Q: What does r2SCAN give for rhombohedral CdGeN<sub>2</sub> (cadmium germanium nitride) (R-3m, rhombohedral)?
A: The cell volume (hexagonal axes) is 196.8 Å³ and the number of formula units Z is 3.

Q: What does PET-OMat-S (machine-learned potential) give for monoclinic MgCd<sub>3</sub>Zn<sub>2</sub>Te<sub>2</sub>S<sub>4</sub> (Cm, monoclinic)?
A: The conventional cell volume (Z = 2) is 639.0 Å³.

Task: estimate the r2SCAN+rVV10 result for orthorhombic OsAlSb (Cmce, orthorhombic).
Answer: volume of the conventional unit cell 885.1 Å³ and number of formula units Z 16

Task: estimate the r2SCAN result for orthorhombic Co<sub>5</sub>PdPt<sub>6</sub> (Cmmm, orthorhombic).
Answer: unit cell volume (24 atoms) 330.2 Å³

Q: What does PBEsol give for monoclinic BaSr<sub>2</sub>Ag<sub>3</sub>O<sub>6</sub> (C2/m, monoclinic) (remark: doubtful: it relaxed to a cell whose proportions differ from the given one's by over 8%)?
A: The volume of the conventional unit cell (Z = 2) is 362.9 Å³.

Task: estimate the CHGNet 0.3.0 (machine-learned potential) result for Mn2Ge (P63/mmc).
Answer: cell volume V (Z = 2) 77.94 Å³ and volume per atom 12.99 Å³

Task: estimate the r2SCAN result for hexagonal Mg<sub>2</sub>RuAl (P6<sub>3</sub>/mmc, hexagonal).
Answer: unit cell volume 139.7 Å³, number of atoms in the cell 8 and volume per atom 17.46 Å³

Q: What does HSEsol give for tetragonal ordered Mg<sub>0.5</sub>Zn<sub>0.5</sub>P<sub>2</sub> (P4<sub>1</sub>, tetragonal)?
A: The unit cell volume is 503.3 Å³ and the number of atoms in the cell is 24.

Task: estimate the r2SCAN+rVV10 result for monoclinic Ag<sub>2</sub>MgAl<sub>2</sub>Se<sub>5</sub> (P2<sub>1</sub>, monoclinic).
Answer: unit-cell volume 992.0 Å³ and number of formula units Z 4

Q: What does r2SCAN give for β-aluminum arsenate?
A: The conventional cell volume is 286.7 Å³ and the number of atoms in the cell is 18.

Task: estimate the HSE06 result for triclinic ordered ZrTa<sub>0.5</sub>Nb<sub>2.5</sub>Se<sub>6</sub> (P1, triclinic).
Answer: unit cell volume (20 atoms) 479.4 Å³

Task: estimate the r2SCANh result for BaSn3O4 (P-62c).
Answer: unit-cell volume 310.6 Å³ and number of atoms in the cell 16

Task: estimate the r2SCAN result for orthorhombic HfTiB<sub>4</sub> (Immm, orthorhombic).
Answer: volume of the unit cell 111.0 Å³ and number of formula units Z 2

Q: What does HSE06 give for Ca4Zr3O10 (I4/mmm)?
A: The unit-cell volume is 477.1 Å³ and the number of formula units Z is 2.

Task: estimate the r2SCAN result for PrNiO3 (R-3c) (remark: doubtful).
Answer: unit-cell volume (hexagonal axes, Z = 6) 330.0 Å³

Q: What does r2SCANh give for tetragonal CuIn<sub>3</sub>P<sub>2</sub>Te<sub>2</sub> (P-4m2, tetragonal)?
A: The unit cell volume (8 atoms) is 222.2 Å³.